Calculations on tetragonal Zn₂TeSe (P4̄m2, #115) with AM05 yield an E_mix (ref. ZnTe and ZnSe, both F4̄3m) of 22.90 meV atom⁻¹.